{"formula": "Gd2O3", "sg": "R-3c", "case": "at 300 K", "xc": "r²SCAN", "lattice contribution to the thermal conductivity parallel to a [W/mK]": 10, "κL,b [W/mK]": 10, "κph ∥ c [W/mK]": 8.6, "measured": "Gd2O3 (Ia-3): thermal conductivity = 0.1 W/(cm K)"}